Computed values

compound  symmetry  method  remark  result
Ca3MgGe6  Pm, No. 6  PET-OMat-S (machine-learned potential)  -  unit cell volume (Z = 1) 272.4 Å³
Sr6Mn3O10  Immm, No. 71  r2SCAN+U  -  unit cell volume (Z = 2) 549.5 Å³
ThIrCd  P-62m, No. 189  PBEsol  -  unit cell volume (Z = 3) 195.3 Å³
Tl3VO4  Imm2, No. 44  r2SCAN+rVV10  -  unit cell volume 302.7 Å³; number of atoms in the cell 16; volume per atom 18.92 Å³
W2Ru3Ir3  Amm2, No. 38  optB86b-vdW  -  unit cell volume (16 atoms) 228.4 Å³; volume per atom 14.27 Å³
CaMn4Si5O15  P-1, No. 2  r2SCAN+U  -  unit cell volume 590.0 Å³; number of formula units Z 2
MgO  P42/mnm, No. 136  PET-OMAD-S (machine-learned potential)  -  unit cell volume (8 atoms) 99.70 Å³
zinc blende CdS  F-43m, No. 216  SevenNet-l3i5 (machine-learned potential)  -  unit cell volume 209.6 Å³; number of formula units Z 4
Pt6Cd2B  Fm-3m, No. 225  r2SCAN  -  unit cell volume (36 atoms) 550.1 Å³
HfSn2O6  Pmmm, No. 47  r2SCAN  -  unit cell volume (Z = 4) 441.4 Å³; volume per atom 12.26 Å³
Pt6Si5  P21/m, No. 11  r2SCAN  -  unit cell volume 336.6 Å³; number of formula units Z 2; volume per atom 15.30 Å³
YCo3NiSn  P2/m, No. 10  r2SCAN  -  unit cell volume 93.88 Å³; number of formula units Z 1
Hg2SnGeAs2P2  C2, No. 5  r2SCAN+rVV10  -  unit cell volume (16 atoms) 400.2 Å³
RbAlAsH  R3m, No. 160  r2SCAN  -  unit cell volume (hexagonal axes) 278.9 Å³; number of atoms in the cell 12; volume per atom 23.24 Å³
Y2NS  R-3m, No. 166  r2SCAN  -  unit cell volume (hexagonal axes) 212.6 Å³; number of atoms in the cell 12
Nb2O5  I4/mmm, No. 139  PBEsol  doubtful  unit cell volume (Z = 2) 262.2 Å³
RhO(OH)  Pmn21, No. 31  PBEsol  -  unit cell volume (Z = 2) 64.64 Å³
CuAg3Cl4  P-43m, No. 215  PBE  -  unit cell volume (Z = 1) 204.2 Å³; volume per atom 25.52 Å³
ZrMo3Te8  Pm, No. 6  rVV10  -  unit cell volume (12 atoms) 326.9 Å³
CaLaAuCu  Amm2, No. 38  SevenNet-0 (machine-learned potential)  -  unit cell volume 206.3 Å³; number of atoms in the cell 8
Pt3Ni  P4/mmm, No. 123  EAM (force field)  -  unit cell volume (Z = 1) 55.40 Å³
SnSi4  Imm2  PBEsol  -  unit cell volume 450.0 Å³; number of atoms in the cell 20
ZnSnO3  C2/m, No. 12  PBEsol  -  unit cell volume (20 atoms) 245.3 Å³
HfTa7  P4/mmm  PBEsol  -  unit cell volume 144.5 Å³; number of formula units Z 1; volume per atom 18.06 Å³